Computed values

Pb₄Se₂STe [Cmmm, #65]
functional: WC
remark: doubtful: it includes the strain energy of another functional's geometry
excess enthalpy over a mechanical mixture of Cmmm Pb₄Se₃Te and Cmmm Pb₄S₃Te: -8.325 meV per atom